DFT results

## TiFeRuGe (F-43m), at 600 K
r2SCAN results
wavenumber below which vibrational modes carry 50% of the heat current: 128 cm⁻¹
wavenumber below which vibrational modes carry 90% of the heat current: 245 cm⁻¹

## Zn4Be3Si3O12S (P-43n), at 600 K
r2SCAN results
wavenumber below which vibrational modes carry 50% of the heat current: 58 cm⁻¹
wavenumber below which vibrational modes carry 90% of the heat current: 105 cm⁻¹

## CoTiF6 (R-3), at 300 K
r²SCAN+U results
wavenumber below which vibrational modes carry 50% of the heat current: 68 cm⁻¹
wavenumber below which vibrational modes carry 90% of the heat current: 280 cm⁻¹

## CsAuPSeS2 (C2/m), at 300 kelvin
r²SCAN+rVV10 results
wavenumber below which vibrational modes carry 50% of the heat current: 24 cm⁻¹
wavenumber below which vibrational modes carry 90% of the heat current: 66 cm⁻¹